Simulation summary

Q: What does r²SCAN+rVV10 give for PdAgN2 (P63/mmc)?
A: The unit cell volume is 99.42 Å³ and the number of atoms in the cell is 8.

Q: What does r2SCAN give for BeHg3SeTe3 (Amm2)?
A: The unit cell volume is 488.1 Å³ and the number of formula units Z is 2.

Task: estimate the HSE06 result for GeSb<sub>4</sub>Se<sub>4</sub> (P-3m1, No. 164).
Answer: unit cell volume 266.2 Å³, number of atoms in the cell 9 and volume per atom 29.58 Å³

Q: What does r²SCAN+rVV10 give for Ru4TeSe7 (P21)?
A: The unit cell volume is 435.4 Å³ and the number of formula units Z is 2.

Q: What does r²SCAN+rVV10 give for Ca<sub>3</sub>MgSe<sub>4</sub> (calcium magnesium selenide) (Pm-3m, No. 221)?
A: The unit cell volume (8 atoms) is 196.4 Å³.

Task: estimate the rev-vdW-DF2 result for ScGe<sub>2</sub>SbTe<sub>5</sub> (P3m1, No. 156).
Answer: unit cell volume 262.3 Å³ and number of formula units Z 1

Task: estimate the rev-vdW-DF2 result for TeP<sub>2</sub>O<sub>6</sub>F<sub>2</sub> (P-3, No. 147).
Answer: unit cell volume 158.4 Å³ and number of formula units Z 1

Task: estimate the PBEsol result for CaSnN2 (I-42d).
Answer: unit cell volume 248.7 Å³ and number of atoms in the cell 16